r²SCAN run on Ir2FeGa in Fm-3m finished: states at Fermi level with spin-orbit coupling = 0.52 per eV per atom
r2SCAN+rVV10 run on Ba5InTe6 in C2/m finished: energy above hull = 92 meV/atom, cohesive energy = 4.14 eV/atom, density = 5.25 g/cm³, formation energy with spin-orbit coupling = -1.737 eV/atom
r²SCAN run on TiVSi4 in C2/m, neutral silicon-site vacancy (v_Si) (next to 4 Si, 1 Ti and 3 V), 36-atom cell, from the pure elements finished: formation energy = 0.0 eV
r²SCAN run on Pr3Zn11 in Immm finished: elastic constant (C11) = 151 GPa, elastic constant (C12) = 57.9 GPa, elastic constant (C13) = 28.9 GPa, elastic constant (C22) = 110 GPa, elastic constant (C23) = 61.8 GPa, elastic constant (C33) = 128 GPa
r²SCAN run on K3SbO3 in P2_13 finished: highest phonon frequency = 683 cm-1, highest longitudinal phonon frequency at gamma = 683 cm-1, mean phonon frequency = 225 cm-1, Debye temperature of the mean phonon frequency = 431 K, widest phonon gap = 255 cm-1, zero point energy = 41.8 meV/atom
r²SCAN run on SrNiGe2 in Cmcm, (001) surface, ending in SrNiGe2 over SrNiGe2 finished: tensile surface stress averaged over directions = 2.2 N/m
HSE06+SOC run on LiYSiO4 in P21/c, holes finished: Seebeck coefficient at 600 K (doping 1e+18 per cm³) = 734 μV/K, Seebeck coefficient at 600 K (doping 1e+19 per cm³) = 536 μV/K, Seebeck coefficient at 600 K (doping 1e+20 per cm³) = 340 μV/K, Seebeck coefficient at 600 K (doping 1e+21 per cm³) = 162 μV/K
r²SCAN run on HfZr3Bi2P2 in P3m1 finished: plasma frequency = 2.32 eV, rms Fermi velocity = 4.24 ×10⁵ m/s, resistivity times mean free path = 43.8 ×10⁻¹⁶ Ω m², lowest plasma frequency = 2.07 eV, highest plasma frequency = 2.43 eV, resistivity times mean free path along best axis = 39.5 ×10⁻¹⁶ Ω m²
GGA-PBEsol run on molybdenum diphosphide in Cmc2_1, -0.5% uniaxial strain along [100] finished: lowest optical phonon at the zone centre (negative if imaginary) = 217.0 cm⁻¹
DFT-LDA run on V2MoSi in Ama2 finished: density of states within about 0.2 eV of the Fermi level = 0.788 states/eV per atom
r²SCAN run on sodium monophosphide in P2_12_12_1 finished: lattice thermal conductivity along a at 300 K by the Boltzmann equation in r2SCAN = 1.37 W/(m K), lattice thermal conductivity along b at 300 K by the Boltzmann equation in r2SCAN = 0.89 W/(m K), lattice thermal conductivity along c at 300 K by the Boltzmann equation in r2SCAN = 0.91 W/(m K), free path beyond which half of the heat is carried at 300 K by the Boltzmann equation in r2SCAN = 5.7 nm, mean lattice thermal conductivity with one isotope of each element at 300 K by the Boltzmann equation in r2SCAN = 1.06 W/(m K), share of the heat-carrying phonons' scattering that is by four-phonon collisions at 300 K by the Boltzmann equation in r2SCAN = 15.2 %
r²SCAN run on platinum in Fm-3m finished: mean Bader charge (Pt) = 0.00 e